DFT results

When B6P3AsSb2 (space group Pm) is calculated with SevenNet-0 (machine-learned potential), the conventional cell volume is 171.2 Å³ and the number of formula units Z is 1.
When RbZnP (space group P-6m2) is calculated with r2SCAN+rVV10, the unit cell volume (3 atoms) is 76.89 Å³.
When SrFe2P2 (space group I4/mmm) is calculated with DFT (PBEsol), the unit cell volume (10 atoms) is 158.5 Å³ and the volume per atom is 15.85 Å³.
When Au2HPSe4 (space group P1) is calculated with DFT (PBEsol), the unit-cell volume (Z = 1) is 182.8 Å³.
When Co2WSi3 (space group P-4m2) is calculated with r2SCAN meta-GGA, the unit cell volume is 80.34 Å³, the number of formula units Z is 1 and the volume per atom is 13.39 Å³.
When SrLa3Co2O8 (space group Cm) is calculated with r2SCAN+U, the volume of the conventional unit cell (28 atoms) is 371.6 Å³.
When CsKSn2S3 (space group R32) is calculated with r2SCAN+rVV10, the unit cell volume (hexagonal axes) is 749.3 Å³ and the number of atoms in the cell is 21.
We ran r2SCAN meta-GGA on Au2SiSe3 (space group P21/c) and found that its cell volume V (Z = 4) is 625.2 Å³.
We ran SevenNet-l3i5 (machine-learned potential) on Mg4Ag3Au (space group Im-3m) and found that its cell volume V is 295.2 Å³, its number of formula units Z is 2 and its volume per atom is 18.45 Å³.
We ran MACE-MPA-0 (machine-learned potential) on InB4N3As2 (space group R3m) (remark: doubtful: it relaxed to a cell whose proportions differ from the given one's by over 8%) and found that its unit cell volume (hexagonal axes, 30 atoms) is 319.7 Å³.
When Ta5MoSi8 (space group Amm2) is calculated with PET-OMAD-S (machine-learned potential), the cell volume (28 atoms) is 413.1 Å³.
When NaNbN2 (space group R-3m) is calculated with DFT (PBE), the unit cell volume (hexagonal axes, Z = 3) is 144.7 Å³.
When ScInN2 (space group R-3m) is calculated with DFT (PBEsol), the cell volume (hexagonal axes) is 143.9 Å³ and the number of formula units Z is 3.
We ran HSE06 hybrid DFT on Ga7BN8 (space group Cm) and found that its unit cell volume (Z = 2) is 338.6 Å³.
We ran SevenNet-l3i5 (machine-learned potential) on Zn7S4TeSe2 (space group Cm) and found that its cell volume (28 atoms) is 628.3 Å³ and its volume per atom is 22.44 Å³.
We ran DFT (PBEsol) on Sr2HfZrO6 (space group P4/mbm) and found that its volume of the conventional unit cell (20 atoms) is 271.8 Å³.
We ran r2SCAN meta-GGA on Sr2IrPtIn4 (space group Amm2) and found that its volume of the conventional unit cell is 390.8 Å³ and its number of atoms in the cell is 16.
When BaZn2S3 (space group Pmn21) is calculated with r2SCAN meta-GGA, the cell volume (12 atoms) is 291.6 Å³ and the volume per atom is 24.30 Å³.
We ran r2SCAN+U on LiCo2F6 (space group C2) and found that its unit cell volume is 200.2 Å³ and its number of formula units Z is 2.
We ran PBEsol+D3(BJ) on GaAlN2 (space group P4/mmm) and found that its volume of the unit cell is 34.79 Å³ and its number of formula units Z is 1.
We ran DFT (PBEsol) on FeNiB2 (space group P21/m) and found that its volume of the conventional unit cell is 61.53 Å³, its number of atoms in the cell is 8 and its volume per atom is 7.692 Å³.
When AlB2-type vanadium diboride is calculated with WC, the unit-cell volume is 23.21 Å³ and the number of atoms in the cell is 3.
We ran r2SCAN+rVV10 on Al8Pb (space group I4/mmm) and found that its cell volume (Z = 2) is 319.7 Å³.
We ran HSE06 hybrid DFT on La2Br4ICl (space group Amm2) (remark: doubtful: it relaxed to a cell whose proportions differ from the given one's by over 8%) and found that its unit cell volume (16 atoms) is 587.7 Å³.
We ran r2SCAN+rVV10 on Zn2OSe (space group P3) and found that its volume of the conventional unit cell (48 atoms) is 797.8 Å³.
When NiZn2In (space group P63/mmc) is calculated with r2SCAN meta-GGA, the unit cell volume (Z = 2) is 124.2 Å³.
We ran DFT (PBE) on Hf5ZrN4 (space group Pm) and found that its cell volume V is 140.7 Å³ and its number of atoms in the cell is 10.
When KIrTe2 (space group R-3m) is calculated with r2SCAN meta-GGA, the unit cell volume (hexagonal axes, Z = 3) is 338.2 Å³ and the volume per atom is 28.18 Å³.
When MoMnPt2 (space group P4/mmm) is calculated with r2SCAN meta-GGA, the conventional cell volume (Z = 1) is 59.80 Å³ and the volume per atom is 14.95 Å³.
When BaCaSb4O12 (space group P-31m) is calculated with MACE-MPA-0 (machine-learned potential), the volume of the unit cell is 272.3 Å³, the number of formula units Z is 1 and the volume per atom is 15.13 Å³.
We ran DFT (PBEsol) on Ir2CdGa (space group P4/mmm) and found that its volume of the conventional unit cell is 59.82 Å³ and its number of formula units Z is 1.
We ran DFT (PBEsol) on Y2LaScS6 (space group C2/m) and found that its conventional cell volume (20 atoms) is 447.6 Å³ and its volume per atom is 22.38 Å³.